{"formula": "La2PdTe", "sg": "R-3m", "xc": "HSE06", "unit-cell volume (hexagonal axes, 12 atoms) [Å³]": 376.1}
{"formula": "monoclinic Al₂InN₄Sc", "sg": "Pm, #6", "xc": "PBEsol", "unit cell volume (8 atoms) [Å³]": 99.32}
{"formula": "monoclinic Al₄As₄Ga₂NP", "sg": "Cm, #8", "xc": "GFN1-xTB (tight binding)", "conventional cell volume (24 atoms) [Å³]": 485.6}
{"formula": "tetragonal CdCsLiTe₂", "sg": "I4̄m2, #119", "xc": "PBEsol", "volume of the conventional unit cell (Z = 2) [Å³]": 325.8}